formula, space group, theory, unit cell volume [Å³], number of atoms in the cell, volume per atom [Å³]
thallium(I) chloride (TlCl), "Fm-3m, cubic", PBE, 278.0, 8, 34.75